DFT results

At the evGW0@r2SCAN level, Hg3MgSeTe3 (Pmm2) shows a calculated band gap of 0.48 eV. According to r2SCAN+D3, the calcium zirconium tin nitride Ca2ZrSnN4 (#13) has a magnetic moment of 0.00 μB per atom. At the HSE06 hybrid DFT level, the cesium indium oxide CsIn3O5 (#62) shows a calculated minimum direct band gap of 3.12 eV and a calculated Eg^SOC of 3.07 eV. At the r2SCAN meta-GGA level, LiYNiSn (F-43m) shows a volume per atom of 17.4 Å3/atom. At the r2SCAN with HSE06 band edges level, an oxygen vacancy (V_O) in ordered Zr0.5Ti0.5O2 (#13) (Wyckoff position 4g (0.24, 0.08, 0.59)) (remark: further charges may be stable) shows a PL band width W(300 K) for hole capture by the +1 state of 0.58 eV. At the r2SCAN+rVV10 with HSE06 band edges level, a lead-on-bismuth substitution (Pb_Bi) in dibismuth tritelluride (Bi2Te3) (#12) (Wyck. 4i, x/a = 0.23, y/b = 0, z/c = 0.69) shows a transition level ε(+1/-1) measured from the VBM of 0.33 eV and a transition level ε(+1/-1) measured down from the CBM of 0.21 eV. At the r2SCAN meta-GGA level, a substitutionally disordered alloy of Cr2Ga0.75Al0.25C (#194) shows a formation energy of -0.10 eV/atom. At the DFT (PBEsol) level, CaLaMgO6W (#8) shows a lowest Γ-point phonon frequency excluding acoustic modes (imaginary reported as negative) of 80.99 1/cm. According to r2SCAN meta-GGA, the strontium platinum silicide Sr3Pt7Si2 (#166) has a ρλ along the worst axis of 28.4 ×10⁻¹⁶ Ω m². According to r2SCAN+U, Co2O14P4Si (#15) (at T = 600 K) has a heat-carrier mean free path (median) of 5.4 nm, a median speed of heat-carrying phonons of 2.8 km s⁻¹ and a κ-weighted median phonon relaxation time of 2.1 ps. At the r2SCAN+rVV10 level, C12H8Ag2N4 (#15) shows an electron effective mass m* of 2.40 m0. At the r2SCAN+rVV10 level, the potassium uranium plutonium sulfide K3UPu2S6 (#12) shows an electron DOS effective mass of 5.6 m0, an effective density of states at the conduction band edge at 300 K of 3.3e+20 cm^-3, an energy offset of the next same-spin conduction band of 0.05 eV, an absolute energy difference between the majority- and minority-spin conduction band edges of 0.79 eV, an effective mass (holes) of 3.8 m0 and a m*_DOS,h of 7.2 m0. At the r2SCAN meta-GGA level, Sc5Co4Ru intermetallic (#123) shows a reflectance at a wavelength of 450 nm of 47 %, a reflectance at a wavelength of 550 nm of 49 %, a reflectance at a wavelength of 633 nm of 48 % and a reflectance at a wavelength of 650 nm of 48 %. According to r2SCAN meta-GGA, ordered Mg0.25Cd0.75Cl2 (#166) has a r2SCAN Eg w/o SOC of 4.35 eV. At the r2SCAN meta-GGA level, titanium(II) selenide (TiSe) (#62) (remark: without LO-TO splitting) shows a maximum zone-center phonon frequency (no LO-TO splitting) of 292 1/cm. At the r2SCAN meta-GGA level, La4N2S3 (Pnnm) (at 600 K) shows a phonon thermal conductivity of 1.8 W/(m·K), a phonon thermal conductivity of the isotopically pure crystal of 1.8 W/(m·K), a polycrystalline lattice thermal conductivity (100 nm grain size) of 1.5 W/(m·K), a lattice heat diffusivity of 1.1 mm²/s, an isochoric heat capacity Cv of 1.69 MJ/(m³ K) and a heat-capacity-weighted anharmonic phonon linewidth as a percentage of frequency of 4.9. At the r2SCAN+rVV10 level, the CoAl(110) [Pm-3m]/SrSn(010) [Cmcm] interface shows an interface separation energy of 1.38 J m-2, a shortest interfacial contact distance of 2.67 angstrom and a work function difference (CoAl minus SrSn) of 2.84 eV. According to r2SCAN meta-GGA, Y2Fe2C3 (C2/m) has an Y 4d PDOS at EF (states/eV/Y atom) of 0.39, a Fe 3d PDOS at EF (states/eV/Fe atom) of 0.81 and a C 2p PDOS at EF (states/eV/C atom) of 0.19. According to r2SCAN meta-GGA, Ta2Pd8Al intermetallic (#71) has an unscreened intraband plasma energy of 3.18 eV, a lowest principal unscreened plasma frequency of 1.89 eV, a lowest plasmon frequency of 22.49 eV, a percentage of solar radiation absorbed by an opaque slab of 44 %, a T_lum (film thickness 10 nm) of 15 % and a width of the photon-energy range with hyperbolic dispersion of 0.00 eV. At the r2SCAN meta-GGA level, Sr2Pd2Cu intermetallic (#15) shows an ωp of 3.44 eV, a vF,rms of 5.81 ×10⁵ m/s, a ρλ of 25.2 ×10⁻¹⁶ Ω m², a ħω_p,min of 3.14 eV, a plasma frequency along the direction where it is highest of 3.89 eV and a product of bulk resistivity and mean free path (ρ0λ) along the optimal axis of 20.3 ×10⁻¹⁶ Ω m². According to r2SCAN+rVV10, the rubidium mercury bromide Rb4HgBr7 (#12) has a DOS(EF) (with SOC) of 0.05 per eV per atom. At the HSE06 hybrid DFT level, the (11-20) surface plane of ordered Cd0.75Zn0.25S (#160) (10.1 Å thick) shows an E_vac − E_VBM of 6.58 eV. According to r2SCAN shifted to the HSE06 gap, AmBa2O6Sb (#148) has an ordinary index no at 589 nm (E ⊥ c) of 2.01 and a nc(589 nm) of 2.03. At the HSE06+SOC level, hole carriers in ordered Mg0.25Hg0.75Te (#121) shows a thermoelectric power at 300 K and a carrier density of 1e+18 cm⁻³ of 456 μV/K, a thermoelectric power at 300 K and a carrier density of 1e+19 cm⁻³ of 263 μV/K, a thermoelectric power at 300 K and a carrier density of 1e+20 cm⁻³ of 100 μV/K and a thermoelectric power at 300 K and a carrier density of 1e+21 cm⁻³ of 30 μV/K. At the HSE06+SOC level, hole carriers in orthorhombic zinc silicon nitride shows a thermoelectric power at 300 K and a carrier density of 1e+18 cm⁻³ of 674 μV/K, a thermoelectric power at 300 K and a carrier density of 1e+19 cm⁻³ of 476 μV/K, a thermoelectric power at 300 K and a carrier density of 1e+20 cm⁻³ of 283 μV/K and a thermoelectric power at 300 K and a carrier density of 1e+21 cm⁻³ of 120 μV/K. At the r2SCAN+rVV10 level, SSeSn (#12) shows a size of the S NMR quadrupolar coupling CQ of 9.51 MHz and a highest S NQR frequency of 4.77 MHz. At the r2SCAN meta-GGA level, the calcium yttrium silver selenide CaYAgSe3 (#12) shows an electron DOS effective mass of 0.47 m0, an effective density of states at the conduction band edge at 300 K of 8.2e+18 cm^-3, a spacing of the two lowest CBs of 0.64 eV, an effective mass (holes) of 0.51 m0, a m*_DOS,h of 0.94 m0 and a valence band effective density of states Nv at 300 K of 2.3e+19 cm^-3. At the r2SCAN meta-GGA level, NbVMoRu (P4mm) shows a volume-specific absorption cross-section σ_abs/V of a small sphere in H₂O (400–700 nm) of 9.0 μm²/μm³ and a volume-specific absorption cross-section σ_abs/V of a small sphere in H₂O (700–1350 nm) of 2.5 μm²/μm³. At the r2SCAN meta-GGA level, Pd4Ag2Au5 intermetallic (#2) shows a ρλ along the worst axis of 15.1 ×10⁻¹⁶ Ω m². At the r2SCAN meta-GGA level, Y2Ti2O7 (Cmc21) shows a static dielectric constant κ of 35.1. At the r2SCAN+rVV10 shifted to the HSE06 gap level, As2BaSe6Te2 (#2) shows a zero-frequency electronic refractive index of 3.41, an ε_inf of 11.7, a RI at 589 nm of 4.07, a long-wavelength birefringence of 1.044, a 589 nm birefringence of 1.852 and a direct absorption onset at α = 1 μm⁻¹ of 1.40 eV. According to r2SCAN+SOC, Ta5Mo3 intermetallic (#25) has a DOS near EF (about ±0.2 eV) of 0.834 states/eV per atom.